Calculated properties

We ran r²SCAN on Pd5Au2Zn (space group I4/mmm, no. 139) and found that its second-order elastic constant C11 is 242 GPa, its second-order elastic constant C12 is 116 GPa, its second-order elastic constant C13 is 156 GPa, its second-order elastic constant C33 is 213 GPa, its second-order elastic constant C44 is 73.8 GPa and its second-order elastic constant C66 is 35.0 GPa.